DFT results

Q: What does r2SCAN+rVV10 give for PuICl6 (space group C2/m, no. 12)?
A: The band centre from the valence band top (filled shells, Cl 3p) is -2.58 eV.

Task: estimate the r2SCAN+rVV10 result for CsTl2SbCl6 (space group R3, no. 146).
Answer: band centre from the valence band top (filled shells, Sb 5s) -7.09 eV, electrons per atom (filled shells, Sb 5p) 1.9, electrons per atom (filled shells, Cl 3p) 5.5 and band centre from the valence band top (filled shells, Cl 3p) -2.08 eV

Task: estimate the r2SCAN+rVV10 result for CsAuUS3 (space group Cmcm, no. 63).
Answer: band centre from the valence band top (filled shells, U 5f) -0.77 eV, electrons per atom (filled shells, S 3p) 4.6 and band centre from the valence band top (filled shells, S 3p) -3.22 eV

Task: estimate the r2SCAN+rVV10 result for GeNb2Se4 (space group P2_1/c, no. 14).
Answer: band centre from the valence band top (filled shells, Se 4p) -3.69 eV

Q: What does r2SCAN+U give for K2NpI2Cl4 (space group I4/mmm, no. 139)?
A: The band centre from the valence band top (filled shells, I 5p) is -0.71 eV, the electrons per atom (filled shells, Cl 3p) is 5.4 and the band centre from the valence band top (filled shells, Cl 3p) is -1.80 eV.

Task: estimate the r2SCAN+rVV10 result for CeCu2Se3 (space group P21/m).
Answer: band centre from the valence band top (filled shells, Se 4p) -3.22 eV

Task: estimate the r2SCAN+rVV10 result for MgGa2Te3Se (space group P1).
Answer: band centre from the valence band top (filled shells, Te 5p) -1.94 eV, electrons per atom (filled shells, Se 4p) 4.7 and band centre from the valence band top (filled shells, Se 4p) -2.50 eV

Q: What does r2SCAN+rVV10 give for Cs3LaBi2Te6 (space group C2/m, no. 12)?
A: The band centre from the valence band top (filled shells, Bi 6s) is -10.07 eV, the electrons per atom (filled shells, Bi 6p) is 2.5, the electrons per atom (filled shells, Te 5s) is 1.8, the band centre from the valence band top (filled shells, Te 5s) is -9.64 eV, the electrons per atom (filled shells, Te 5p) is 4.7 and the band centre from the valence band top (filled shells, Te 5p) is -1.08 eV.

Task: estimate the r2SCAN+rVV10 result for RbGdTe2 (space group R-3m, no. 166).
Answer: band centre from the valence band top (filled shells, Te 5s) -9.94 eV, electrons per atom (filled shells, Te 5p) 4.8 and band centre from the valence band top (filled shells, Te 5p) -1.56 eV

Q: What does r2SCAN+rVV10 give for RbLaSe4 (space group P4/nbm, no. 125)?
A: The band centre from the valence band top (filled shells, Se 4p) is -2.69 eV.

Q: What does r2SCAN+rVV10 give for TlHgRuCl6 (space group C2)?
A: The band centre from the valence band top (filled shells, Ru 4d) is -2.53 eV, the electrons per atom (filled shells, Cl 3p) is 5.4 and the band centre from the valence band top (filled shells, Cl 3p) is -3.41 eV.

Q: What does r2SCAN+rVV10 give for GaTeSe2 (space group Pm, no. 6)?
A: The band centre from the valence band top (filled shells, Te 5p) is -3.40 eV, the electrons per atom (filled shells, Se 4p) is 4.4 and the band centre from the valence band top (filled shells, Se 4p) is -2.67 eV.

Q: What does r2SCAN+U give for K2NpSnCl8 (space group P2/m)?
A: The band centre from the valence band top (filled shells, Sn 5s) is -4.57 eV, the electrons per atom (filled shells, Sn 5p) is 1.2, the electrons per atom (filled shells, Cl 3p) is 5.5 and the band centre from the valence band top (filled shells, Cl 3p) is -2.52 eV.

Task: estimate the r2SCAN+rVV10 result for ThBr3Cl (space group C2/m, no. 12).
Answer: band centre from the valence band top (filled shells, Cl 3p) -1.49 eV